Computed values

SrPd3Sn (Imma) was studied in DFT (r2SCAN), where its reflection dip wavelength λ_dip equals 620 nm and its reflectance at the dip equals 48 %.
the palladium rhodium telluride PdRh5Te8 (F-43m) was studied in DFT (r2SCAN), where its reflection dip wavelength λ_dip equals 470 nm and its reflectance at the dip equals 46 %.
Within DFT (r2SCAN), the Ba-Ag-Zn-Sn compound Ba2Ag3Zn4Sn (P-4m2) is found to have a reflection dip wavelength λ_dip of 740 nm and a reflectance at the dip of 64 %.
Within DFT (r2SCAN), BaLaPd4 (F-43m) is found to have a reflection dip wavelength λ_dip of 470 nm and a reflectance at the dip of 47 %.
Within r2SCAN+rVV10, TiTa2Se6 (C2/m) is found to have a reflection dip wavelength λ_dip of 450 nm and a reflectance at the dip of 20 %.
the Mg-Ir compound Mg6Ir (Cmcm) was studied in DFT (r2SCAN), where its reflection dip wavelength λ_dip equals 530 nm and its reflectance at the dip equals 63 %.
Within DFT (r2SCAN), the La-Ag-Sn compound La2AgSn (Fm-3m) is found to have a reflection dip wavelength λ_dip of 550 nm and a reflectance at the dip of 50 %.
Within DFT (r2SCAN), the Ti-Ni-Ru compound Ti4NiRu (P4/mmm) is found to have a reflection dip wavelength λ_dip of 390 nm and a reflectance at the dip of 53 %.
Ti2FeNi (P4/mmm) was studied in DFT (r2SCAN), where its reflection dip wavelength λ_dip equals 540 nm and its reflectance at the dip equals 48 %.
the bismuth nickel selenide BiNiSe (P3m1) was studied in r2SCAN+rVV10, where its reflection dip wavelength λ_dip equals 690 nm and its reflectance at the dip equals 53 %.
Within DFT (r2SCAN), the scandium zirconium nitride Sc3ZrN4 (Cmmm) is found to have a reflection dip wavelength λ_dip of 650 nm and a reflectance at the dip of 1 %.
ordered CuSe0.5S0.5 (P-4m2) was studied in DFT (r2SCAN), where its reflection dip wavelength λ_dip equals 490 nm and its reflectance at the dip equals 8 %.
Within DFT (r2SCAN), 1H-AlCaSi (P-6m2) is found to have a reflection dip wavelength λ_dip of 690 nm and a reflectance at the dip of 27 %.
Within DFT (r2SCAN), InNb4C2P (P-6m2) is found to have a reflection dip wavelength λ_dip of 660 nm and a reflectance at the dip of 47 %.
Within DFT (r2SCAN), the Sr-Mg-In-Al compound SrMgIn2Al (I-4m2) is found to have a reflection dip wavelength λ_dip of 520 nm and a reflectance at the dip of 57 %.
PdLaAsO (P4/nmm) was studied in DFT (r2SCAN), where its reflection dip wavelength λ_dip equals 700 nm and its reflectance at the dip equals 12 %.
Ti4VMn5 (P4/mmm) was studied in DFT (r2SCAN), where its reflection dip wavelength λ_dip equals 550 nm and its reflectance at the dip equals 46 %.
Within DFT (r2SCAN), the Rh-Ag-Zn compound RhAg2Zn3 (Cmmm) is found to have a reflection dip wavelength λ_dip of 440 nm and a reflectance at the dip of 41 %.
the Zr-Cu-Zn compound ZrCu3Zn2 (P63/mmc) was studied in DFT (r2SCAN), where its reflection dip wavelength λ_dip equals 400 nm and its reflectance at the dip equals 43 %.
Within DFT (r2SCAN), the Sc-Ru-Ir compound Sc6RuIr5 (Cmmm) is found to have a reflection dip wavelength λ_dip of 420 nm and a reflectance at the dip of 32 %.
Within DFT (r2SCAN), NbPtCu4 (F-43m) is found to have a reflection dip wavelength λ_dip of 460 nm and a reflectance at the dip of 50 %.
HfAgB (Cmcm) was studied in DFT (r2SCAN), where its reflection dip wavelength λ_dip equals 460 nm and its reflectance at the dip equals 42 %.
Within DFT (r2SCAN), the Ti-In-Ga compound Ti9In2Ga (P4/mmm) is found to have a reflection dip wavelength λ_dip of 480 nm and a reflectance at the dip of 47 %.
the palladium telluride Pd2Te3 (R-3c) was studied in r2SCAN+rVV10, where its reflection dip wavelength λ_dip equals 660 nm and its reflectance at the dip equals 58 %.
Within DFT (r2SCAN), the La-Co-Al compound LaCoAl5 (P4/mmm) is found to have a reflection dip wavelength λ_dip of 660 nm and a reflectance at the dip of 46 %.
Within DFT (r2SCAN), the Cu-Au-Zn compound Cu6Au5Zn (Immm) is found to have a reflection dip wavelength λ_dip of 390 nm and a reflectance at the dip of 43 %.
SrCaCuTe3 (Cmcm) was studied in r2SCAN+rVV10, where its reflection dip wavelength λ_dip equals 680 nm and its reflectance at the dip equals 9 %.
Within DFT (r2SCAN), the magnesium scandium sulfide MgSc6S8 (Fm-3m) is found to have a reflection dip wavelength λ_dip of 560 nm and a reflectance at the dip of 2 %.
Y3Te2Se (I4/mmm) was studied in r2SCAN+rVV10, where its reflection dip wavelength λ_dip equals 440 nm and its reflectance at the dip equals 14 %.
Ca2MgNiGa6 (P-3m1) was studied in DFT (r2SCAN), where its reflection dip wavelength λ_dip equals 600 nm and its reflectance at the dip equals 51 %.
Within DFT (r2SCAN), Ca4AgCd3 (R-3m) is found to have a reflection dip wavelength λ_dip of 610 nm and a reflectance at the dip of 38 %.
Within DFT (r2SCAN), the Ni-Zn-Al compound Ni2ZnAl (Fm-3m) is found to have a reflection dip wavelength λ_dip of 400 nm and a reflectance at the dip of 24 %.